DFT results

Compound  Space group  System  Method  Enthalpy of solution of Cu [eV]  Copper solution energy E_sol at saturation [eV]  Misfit volume of Cu [Å^3]  Heat of solution at saturation minus that from the element [eV]
ScHfW3C5  Pmma  dilute Cu solute  r2SCAN meta-GGA  2.50  2.50  11.1  0.00